Calculated properties

| compound | space group | method | result |
|---|---|---|---|
| RhYLa₂ | No. 62 | r2SCAN | Drude plasma frequency 1.94 eV; root-mean-square Fermi velocity 2.25 ×10⁵ m/s; electrical resistivity times electron MFP 31.3 ×10⁻¹⁶ Ω m²; ħω_p,min 1.82 eV; maximum plasma energy ħω_p 2.10 eV; product of resistivity and electron mean free path along the most favourable axis 27.8 ×10⁻¹⁶ Ω m² |
| Ca3Ir2Zn3 | Pnma | r2SCAN | Drude plasma frequency 2.52 eV; root-mean-square Fermi velocity 3.49 ×10⁵ m/s; electrical resistivity times electron MFP 29.3 ×10⁻¹⁶ Ω m²; ħω_p,min 2.03 eV; maximum plasma energy ħω_p 2.75 eV; product of resistivity and electron mean free path along the most favourable axis 25.3 ×10⁻¹⁶ Ω m² |
| Bi₃In₄Ca₂ | No. 12 | r2SCAN+rVV10 | Drude plasma frequency 4.36 eV; root-mean-square Fermi velocity 6.63 ×10⁵ m/s; electrical resistivity times electron MFP 18.4 ×10⁻¹⁶ Ω m²; ħω_p,min 3.57 eV; maximum plasma energy ħω_p 5.12 eV; product of resistivity and electron mean free path along the most favourable axis 14.3 ×10⁻¹⁶ Ω m² |
| AgCu₂Ca₆ | No. 71 | r2SCAN | Drude plasma frequency 2.52 eV; root-mean-square Fermi velocity 3.09 ×10⁵ m/s; electrical resistivity times electron MFP 26.2 ×10⁻¹⁶ Ω m²; ħω_p,min 2.40 eV; maximum plasma energy ħω_p 2.62 eV; product of resistivity and electron mean free path along the most favourable axis 24.4 ×10⁻¹⁶ Ω m² |
| La4ZrP5 | I4 | r2SCAN+rVV10 | Drude plasma frequency 2.84 eV; root-mean-square Fermi velocity 5.90 ×10⁵ m/s; electrical resistivity times electron MFP 36.3 ×10⁻¹⁶ Ω m²; ħω_p,min 2.77 eV; maximum plasma energy ħω_p 2.97 eV; product of resistivity and electron mean free path along the most favourable axis 33.0 ×10⁻¹⁶ Ω m² |
| ScNi2Pt | P4/mmm | r2SCAN | Drude plasma frequency 4.06 eV; root-mean-square Fermi velocity 3.82 ×10⁵ m/s; electrical resistivity times electron MFP 14.1 ×10⁻¹⁶ Ω m²; ħω_p,min 3.96 eV; maximum plasma energy ħω_p 4.26 eV; product of resistivity and electron mean free path along the most favourable axis 12.3 ×10⁻¹⁶ Ω m² |
| IrCoFe₄ | No. 12 | r2SCAN | Drude plasma frequency 5.50 eV; root-mean-square Fermi velocity 5.45 ×10⁵ m/s; electrical resistivity times electron MFP 10.9 ×10⁻¹⁶ Ω m²; ħω_p,min 5.42 eV; maximum plasma energy ħω_p 5.62 eV; product of resistivity and electron mean free path along the most favourable axis 10.2 ×10⁻¹⁶ Ω m² |
| Al₃Au₇La₂ | No. 10 | r2SCAN | Drude plasma frequency 4.63 eV; root-mean-square Fermi velocity 6.20 ×10⁵ m/s; electrical resistivity times electron MFP 15.1 ×10⁻¹⁶ Ω m²; ħω_p,min 4.23 eV; maximum plasma energy ħω_p 5.09 eV; product of resistivity and electron mean free path along the most favourable axis 13.4 ×10⁻¹⁶ Ω m² |
| CrSrN₃ | No. 11 | r2SCAN | Drude plasma frequency 1.25 eV; root-mean-square Fermi velocity 2.54 ×10⁵ m/s; electrical resistivity times electron MFP 91.1 ×10⁻¹⁶ Ω m²; ħω_p,min 0.80 eV; maximum plasma energy ħω_p 1.77 eV; product of resistivity and electron mean free path along the most favourable axis 48.8 ×10⁻¹⁶ Ω m² |
| AgCuSc₂ | No. 225 | r2SCAN | Drude plasma frequency 5.25 eV; root-mean-square Fermi velocity 5.49 ×10⁵ m/s; electrical resistivity times electron MFP 10.1 ×10⁻¹⁶ Ω m² |
| Ag₂Cu₅ | No. 12 | r2SCAN | Drude plasma frequency 8.15 eV; root-mean-square Fermi velocity 10.9 ×10⁵ m/s; electrical resistivity times electron MFP 8.27 ×10⁻¹⁶ Ω m²; ħω_p,min 7.95 eV; maximum plasma energy ħω_p 8.24 eV; product of resistivity and electron mean free path along the most favourable axis 7.80 ×10⁻¹⁶ Ω m² |
| Pt₆HfSc₅ | No. 71 | r2SCAN | Drude plasma frequency 6.21 eV; root-mean-square Fermi velocity 6.51 ×10⁵ m/s; electrical resistivity times electron MFP 8.89 ×10⁻¹⁶ Ω m²; ħω_p,min 5.73 eV; maximum plasma energy ħω_p 6.55 eV; product of resistivity and electron mean free path along the most favourable axis 8.07 ×10⁻¹⁶ Ω m² |
| Al₄CuLa₃ | No. 59 | r2SCAN | Drude plasma frequency 2.27 eV; root-mean-square Fermi velocity 2.81 ×10⁵ m/s; electrical resistivity times electron MFP 28.9 ×10⁻¹⁶ Ω m²; ħω_p,min 1.70 eV; maximum plasma energy ħω_p 2.72 eV; product of resistivity and electron mean free path along the most favourable axis 21.7 ×10⁻¹⁶ Ω m² |
| Sn₆V₆Zr | No. 191 | r2SCAN | Drude plasma frequency 2.21 eV; root-mean-square Fermi velocity 2.86 ×10⁵ m/s; electrical resistivity times electron MFP 31.5 ×10⁻¹⁶ Ω m²; ħω_p,min 2.17 eV; maximum plasma energy ħω_p 2.28 eV; product of resistivity and electron mean free path along the most favourable axis 31.2 ×10⁻¹⁶ Ω m² |
| Ir₂Ni₁₅Y₂ | No. 166 | r2SCAN | Drude plasma frequency 3.10 eV; root-mean-square Fermi velocity 2.28 ×10⁵ m/s; electrical resistivity times electron MFP 14.7 ×10⁻¹⁶ Ω m²; ħω_p,min 2.95 eV; maximum plasma energy ħω_p 3.38 eV; product of resistivity and electron mean free path along the most favourable axis 12.7 ×10⁻¹⁶ Ω m² |
| ZnNi₁₄Ti | No. 123 | r2SCAN | Drude plasma frequency 3.60 eV; root-mean-square Fermi velocity 2.21 ×10⁵ m/s; electrical resistivity times electron MFP 11.6 ×10⁻¹⁶ Ω m²; ħω_p,min 2.93 eV; maximum plasma energy ħω_p 3.89 eV; product of resistivity and electron mean free path along the most favourable axis 10.7 ×10⁻¹⁶ Ω m² |
| YCaSr₂S₄ | No. 10 | r2SCAN | Drude plasma frequency 3.45 eV; root-mean-square Fermi velocity 6.93 ×10⁵ m/s; electrical resistivity times electron MFP 28.8 ×10⁻¹⁶ Ω m²; ħω_p,min 3.22 eV; maximum plasma energy ħω_p 3.65 eV; product of resistivity and electron mean free path along the most favourable axis 26.5 ×10⁻¹⁶ Ω m² |
| ScMgPdZn | F-43m | r2SCAN | Drude plasma frequency 5.93 eV; root-mean-square Fermi velocity 6.64 ×10⁵ m/s; electrical resistivity times electron MFP 9.60 ×10⁻¹⁶ Ω m² |
| Sn₆Rh₄Zr | No. 121 | r2SCAN | Drude plasma frequency 2.66 eV; root-mean-square Fermi velocity 3.67 ×10⁵ m/s; electrical resistivity times electron MFP 28.1 ×10⁻¹⁶ Ω m²; ħω_p,min 2.37 eV; maximum plasma energy ħω_p 3.16 eV; product of resistivity and electron mean free path along the most favourable axis 20.4 ×10⁻¹⁶ Ω m² |
| HfZrMoPd | F-43m | r2SCAN | Drude plasma frequency 3.69 eV; root-mean-square Fermi velocity 4.81 ×10⁵ m/s; electrical resistivity times electron MFP 18.1 ×10⁻¹⁶ Ω m² |
| SnMg₂ScC | No. 123 | r2SCAN | Drude plasma frequency 4.56 eV; root-mean-square Fermi velocity 5.58 ×10⁵ m/s; electrical resistivity times electron MFP 13.9 ×10⁻¹⁶ Ω m²; ħω_p,min 3.95 eV; maximum plasma energy ħω_p 5.57 eV; product of resistivity and electron mean free path along the most favourable axis 9.63 ×10⁻¹⁶ Ω m² |
| Cd₄RbAs₂P | No. 166 | r2SCAN+rVV10 | Drude plasma frequency 0.47 eV; root-mean-square Fermi velocity 2.91 ×10⁵ m/s; electrical resistivity times electron MFP 766 ×10⁻¹⁶ Ω m²; ħω_p,min 0.16 eV; maximum plasma energy ħω_p 0.57 eV; product of resistivity and electron mean free path along the most favourable axis 552 ×10⁻¹⁶ Ω m² |
| AlWV₂ | No. 123 | r2SCAN | Drude plasma frequency 2.72 eV; root-mean-square Fermi velocity 2.71 ×10⁵ m/s; electrical resistivity times electron MFP 19.1 ×10⁻¹⁶ Ω m²; ħω_p,min 1.59 eV; maximum plasma energy ħω_p 3.13 eV; product of resistivity and electron mean free path along the most favourable axis 14.9 ×10⁻¹⁶ Ω m² |
| PtIrMoTa | No. 47 | r2SCAN | Drude plasma frequency 6.21 eV; root-mean-square Fermi velocity 7.30 ×10⁵ m/s; electrical resistivity times electron MFP 9.69 ×10⁻¹⁶ Ω m²; ħω_p,min 6.00 eV; maximum plasma energy ħω_p 6.38 eV; product of resistivity and electron mean free path along the most favourable axis 9.36 ×10⁻¹⁶ Ω m² |
| Sn₄PtBa | No. 63 | r2SCAN | Drude plasma frequency 4.30 eV; root-mean-square Fermi velocity 6.18 ×10⁵ m/s; electrical resistivity times electron MFP 17.8 ×10⁻¹⁶ Ω m²; ħω_p,min 4.10 eV; maximum plasma energy ħω_p 4.40 eV; product of resistivity and electron mean free path along the most favourable axis 17.0 ×10⁻¹⁶ Ω m² |
| LaRu2Al2B | P4/mmm | r2SCAN | Drude plasma frequency 3.08 eV; root-mean-square Fermi velocity 4.40 ×10⁵ m/s; electrical resistivity times electron MFP 24.1 ×10⁻¹⁶ Ω m²; ħω_p,min 2.77 eV; maximum plasma energy ħω_p 3.63 eV; product of resistivity and electron mean free path along the most favourable axis 19.4 ×10⁻¹⁶ Ω m² |
| Zn₅Zr₄Mg | No. 123 | r2SCAN | Drude plasma frequency 2.62 eV; root-mean-square Fermi velocity 3.71 ×10⁵ m/s; electrical resistivity times electron MFP 29.8 ×10⁻¹⁶ Ω m²; ħω_p,min 1.72 eV; maximum plasma energy ħω_p 2.97 eV; product of resistivity and electron mean free path along the most favourable axis 23.6 ×10⁻¹⁶ Ω m² |
| Au₂Pd₅Mg₂ | No. 12 | r2SCAN | Drude plasma frequency 4.76 eV; root-mean-square Fermi velocity 5.91 ×10⁵ m/s; electrical resistivity times electron MFP 14.0 ×10⁻¹⁶ Ω m²; ħω_p,min 4.42 eV; maximum plasma energy ħω_p 5.33 eV; product of resistivity and electron mean free path along the most favourable axis 11.1 ×10⁻¹⁶ Ω m² |
| WVTa₆ | No. 139 | r2SCAN | Drude plasma frequency 4.84 eV; root-mean-square Fermi velocity 4.10 ×10⁵ m/s; electrical resistivity times electron MFP 9.59 ×10⁻¹⁶ Ω m²; ħω_p,min 4.70 eV; maximum plasma energy ħω_p 5.11 eV; product of resistivity and electron mean free path along the most favourable axis 9.20 ×10⁻¹⁶ Ω m² |
| AgRhSr₂ | No. 123 | r2SCAN | Drude plasma frequency 3.45 eV; root-mean-square Fermi velocity 6.52 ×10⁵ m/s; electrical resistivity times electron MFP 28.7 ×10⁻¹⁶ Ω m²; ħω_p,min 3.35 eV; maximum plasma energy ħω_p 3.64 eV; product of resistivity and electron mean free path along the most favourable axis 27.9 ×10⁻¹⁶ Ω m² |
| Y3RhPt2GaSn2 | Amm2 | r2SCAN | Drude plasma frequency 3.81 eV; root-mean-square Fermi velocity 5.06 ×10⁵ m/s; electrical resistivity times electron MFP 18.2 ×10⁻¹⁶ Ω m²; ħω_p,min 2.96 eV; maximum plasma energy ħω_p 5.09 eV; product of resistivity and electron mean free path along the most favourable axis 10.5 ×10⁻¹⁶ Ω m² |
| MgIrCuIn | F-43m | r2SCAN | Drude plasma frequency 6.92 eV; root-mean-square Fermi velocity 8.51 ×10⁵ m/s; electrical resistivity times electron MFP 9.43 ×10⁻¹⁶ Ω m² |